In4Al2PSb5 (P3m1); PET-OMat-S (machine-learned potential); volume of the conventional unit cell 391.6 Å³; number of atoms in the cell 12; volume per atom 32.63 Å³
monoclinic Al2 Li2 O16 Te1 W3 (P2); r²SCAN; unit cell volume 245.0 Å³; number of atoms in the cell 24
BaPt2BiSb (P21/m); r²SCAN; unit cell volume 252.6 Å³; number of atoms in the cell 10
CuAu-ordered Ga2PAs; GFN1-xTB (tight binding); cell volume 92.71 Å³; number of formula units Z 1
orthorhombic Ge1 Hg1 Se2 (Pmn21); PBE (remark: doubtful: it relaxed to a cell whose proportions differ from the given one's by over 8%); volume of the conventional unit cell (8 atoms) 214.0 Å³
monoclinic Ge2 Ir1 Nb2 Rh1 (Pm); r²SCAN; volume of the unit cell 424.1 Å³; number of atoms in the cell 24; volume per atom 17.67 Å³
rhombohedral Se3 Sn2 (R-3m); rVV10; unit cell volume (hexagonal axes) 407.2 Å³; number of formula units Z 3; volume per atom 27.15 Å³
Fe5Co2MnPtNi (Pm); revPBE; unit cell volume 126.0 Å³; number of formula units Z 1
SrGe (P212121); PBEsol; cell volume V 442.1 Å³; number of formula units Z 8
cubic Co1 Ga1 Mn1 Rh1 (F-43m); SOGGA; unit cell volume 195.7 Å³; number of atoms in the cell 16; volume per atom 12.23 Å³
PtOS (P4/nmm); r²SCAN; cell volume V 76.29 Å³; number of formula units Z 2; volume per atom 12.72 Å³
trigonal Te (P3121); LDA (remark: doubtful: it relaxed to a cell whose proportions differ from the given one's by over 8%); volume of the conventional unit cell (3 atoms) 92.90 Å³; volume per atom 30.97 Å³